Simulation summary

r2SCAN predicts that orthorhombic Co2CrS4 in Imma, no. 74 has an electrons per atom (filled shells, Co 3d) of 7.5, a band centre from the valence band top (filled shells, Co 3d) of -2.35 eV, an electrons per atom (filled shells, Cr 3d) of 4.7, a band centre from the valence band top (filled shells, Cr 3d) of -2.47 eV, an electrons per atom (filled shells, S 3p) of 4.7 and a band centre from the valence band top (filled shells, S 3p) of -3.82 eV. r2SCAN+U gives Sn5W8O22 in P63/m an electrons per atom (filled shells, Sn 5s) of 1.6, a band centre from the valence band top (filled shells, Sn 5s) of -3.87 eV, an electrons per atom (filled shells, Sn 5p) of 1.1, a band centre from the valence band top (filled shells, Sn 5p) of -3.26 eV, an electrons per atom (filled shells, W 5d) of 3.5 and a band centre from the valence band top (filled shells, W 5d) of -4.36 eV. r2SCAN predicts that monoclinic Sc4Ni2In5 in P2/m, no. 10 has an electrons per atom (filled shells, Sc 3d) of 1.9, a band centre from the Fermi level (filled shells, Sc 3d) of -1.83 eV, an electrons per atom (filled shells, Ni 3d) of 8.8, a band centre from the Fermi level (filled shells, Ni 3d) of -2.13 eV, an electrons per atom (filled shells, In 5s) of 1.2 and a band centre from the Fermi level (filled shells, In 5s) of -5.71 eV. r2SCAN predicts that monoclinic Pd8InSi2 in C2/m, no. 12 has an electrons per atom (filled shells, Si 3p) of 2.6 and a band centre from the Fermi level (filled shells, Si 3p) of -4.56 eV. r2SCAN gives Ba2ZnGa3 in Cm an electrons per atom (filled shells, Ga 4p) of 2.7 and a band centre from the Fermi level (filled shells, Ga 4p) of -1.93 eV. r2SCAN+rVV10 gives NaTlCdCl6 in P-31c an electrons per atom (filled shells, Tl 6s) of 1.0, a band centre from the valence band top (filled shells, Tl 6s) of -5.55 eV, an electrons per atom (filled shells, Tl 6p) of 1.3, an electrons per atom (filled shells, Cd 4d) of 10, a band centre from the valence band top (filled shells, Cd 4d) of -6.22 eV and an electrons per atom (filled shells, Cl 3p) of 5.5. r2SCAN predicts that orthorhombic ScCo2Al in Pmma, no. 51 has an electrons per atom (filled shells, Sc 3d) of 1.9, a band centre from the Fermi level (filled shells, Sc 3d) of -2.08 eV, an electrons per atom (filled shells, Co 3d) of 7.8, a band centre from the Fermi level (filled shells, Co 3d) of -2.72 eV, an electrons per atom (filled shells, Al 3p) of 2.6 and a band centre from the Fermi level (filled shells, Al 3p) of -2.98 eV. r2SCAN predicts that monoclinic Ti2Ta4Ge3C3 in C2/c, no. 15 has an electrons per atom (filled shells, Ge 4p) of 2.9, a band centre from the Fermi level (filled shells, Ge 4p) of -3.58 eV, an electrons per atom (filled shells, C 2p) of 3.3 and a band centre from the Fermi level (filled shells, C 2p) of -4.76 eV. r2SCAN gives Ca4PtCu3 in Pmm2 an electrons per atom (filled shells, Pt 5d) of 9.5, a band centre from the Fermi level (filled shells, Pt 5d) of -3.10 eV, an electrons per atom (filled shells, Cu 3d) of 9.9 and a band centre from the Fermi level (filled shells, Cu 3d) of -2.99 eV. r2SCAN predicts that tetragonal Sc2Pd4GaAl in P4/mmm, no. 123 has an electrons per atom (filled shells, Ga 4p) of 2.5, a band centre from the Fermi level (filled shells, Ga 4p) of -3.05 eV, an electrons per atom (filled shells, Al 3p) of 2.4 and a band centre from the Fermi level (filled shells, Al 3p) of -3.11 eV. r2SCAN predicts that Hf4ZrIn in C2/m has an electrons per atom (filled shells, Hf 5d) of 3.0, a band centre from the Fermi level (filled shells, Hf 5d) of -1.50 eV, an electrons per atom (filled shells, Zr 4d) of 3.1, a band centre from the Fermi level (filled shells, Zr 4d) of -1.50 eV, an electrons per atom (filled shells, In 5s) of 1.1 and a band centre from the Fermi level (filled shells, In 5s) of -6.42 eV. r2SCAN+rVV10 predicts that C24H42Br2N2S2Si2 in P-1 has an electrons per atom (filled shells, C 2p) of 3.1, a band centre from the valence band top (filled shells, C 2p) of -4.42 eV, an electrons per atom (filled shells, S 3p) of 3.7, a band centre from the valence band top (filled shells, S 3p) of -3.66 eV, an electrons per atom (filled shells, Br 4p) of 5.0 and a band centre from the valence band top (filled shells, Br 4p) of -2.74 eV. r2SCAN predicts that monoclinic Mg2In8Sn in C2/m, no. 12 has an electrons per atom (filled shells, Sn 5p) of 2.5 and a band centre from the Fermi level (filled shells, Sn 5p) of -3.02 eV. r2SCAN predicts that orthorhombic ScGaSi in Cmcm, no. 63 has an electrons per atom (filled shells, Sc 3d) of 2.0, a band centre from the Fermi level (filled shells, Sc 3d) of -2.11 eV, an electrons per atom (filled shells, Ga 4s) of 1.2, a band centre from the Fermi level (filled shells, Ga 4s) of -6.01 eV, an electrons per atom (filled shells, Ga 4p) of 2.1 and a band centre from the Fermi level (filled shells, Ga 4p) of -3.36 eV. r2SCAN predicts that tetragonal Y2CuAl7 in P4mm, no. 99 has an electrons per atom (filled shells, Y 4d) of 2.2, a band centre from the Fermi level (filled shells, Y 4d) of -2.54 eV, an electrons per atom (filled shells, Cu 3d) of 9.7, a band centre from the Fermi level (filled shells, Cu 3d) of -4.23 eV, an electrons per atom (filled shells, Al 3p) of 2.3 and a band centre from the Fermi level (filled shells, Al 3p) of -3.78 eV. r2SCAN predicts that orthorhombic La4AlSn8 in Pmm2, no. 25 has an electrons per atom (filled shells, La 5d) of 2.2, a band centre from the Fermi level (filled shells, La 5d) of -2.07 eV, an electrons per atom (filled shells, La 4f) of 0.1, a band centre from the Fermi level (filled shells, La 4f) of -1.40 eV, an electrons per atom (filled shells, Al 3p) of 2.0 and a band centre from the Fermi level (filled shells, Al 3p) of -4.41 eV. r2SCAN gives Ca2RhZn3Ge4 in P-4m2 an electrons per atom (filled shells, Rh 4d) of 8.5, a band centre from the Fermi level (filled shells, Rh 4d) of -2.40 eV, an electrons per atom (filled shells, Zn 3d) of 9.9, a band centre from the Fermi level (filled shells, Zn 3d) of -7.87 eV, an electrons per atom (filled shells, Ge 4s) of 1.7 and a band centre from the Fermi level (filled shells, Ge 4s) of -8.80 eV. r2SCAN predicts that trigonal TiNi3Zn2 in P-3m1, no. 164 has an electrons per atom (filled shells, Ti 3d) of 3.1, a band centre from the Fermi level (filled shells, Ti 3d) of -2.51 eV, an electrons per atom (filled shells, Ni 3d) of 8.9, a band centre from the Fermi level (filled shells, Ni 3d) of -2.18 eV, an electrons per atom (filled shells, Zn 3d) of 10 and a band centre from the Fermi level (filled shells, Zn 3d) of -7.38 eV. r2SCAN gives RbAg3S2 in C2/m an electrons per atom (filled shells, Rb 4p) of 6.0, a band centre from the valence band top (filled shells, Rb 4p) of -11.22 eV, an electrons per atom (filled shells, Ag 4d) of 9.8, a band centre from the valence band top (filled shells, Ag 4d) of -3.95 eV, an electrons per atom (filled shells, S 3p) of 5.0 and a band centre from the valence band top (filled shells, S 3p) of -2.74 eV. r2SCAN gives cubic PtGeS in P213, no. 198 an electrons per atom (filled shells, S 3p) of 4.5 and a band centre from the valence band top (filled shells, S 3p) of -3.97 eV. r2SCAN predicts that Zr2NbSn in P4/mmm has an electrons per atom (filled shells, Sn 5p) of 2.9 and a band centre from the Fermi level (filled shells, Sn 5p) of -2.70 eV. r2SCAN predicts that orthorhombic Fe2NiPt5 in Pbam, no. 55 has an electrons per atom (filled shells, Fe 3d) of 6.4, a band centre from the Fermi level (filled shells, Fe 3d) of -4.18 eV, an electrons per atom (filled shells, Ni 3d) of 8.7, a band centre from the Fermi level (filled shells, Ni 3d) of -2.25 eV, an electrons per atom (filled shells, Pt 5d) of 9.0 and a band centre from the Fermi level (filled shells, Pt 5d) of -3.78 eV. r2SCAN+U predicts that monoclinic Cs3NpO2Cl4 in C2/c, no. 15 has an electrons per atom (filled shells, O 2p) of 4.4, a band centre from the valence band top (filled shells, O 2p) of -3.19 eV, an electrons per atom (filled shells, Cl 3p) of 5.6 and a band centre from the valence band top (filled shells, Cl 3p) of -2.13 eV. r2SCAN+rVV10 predicts that C4H8AgNO4S2 in P21/c has an electrons per atom (filled shells, Ag 4d) of 9.9, a band centre from the valence band top (filled shells, Ag 4d) of -2.63 eV, an electrons per atom (filled shells, C 2p) of 2.8, a band centre from the valence band top (filled shells, C 2p) of -6.22 eV, an electrons per atom (filled shells, O 2p) of 4.5 and a band centre from the valence band top (filled shells, O 2p) of -4.39 eV.